CaSr3S4 (space group P4/mmm), (110) facet, 8.8-Å-thick slab by hybrid DFT (HSE06) → theoretical smallest direct gap 3.577 eV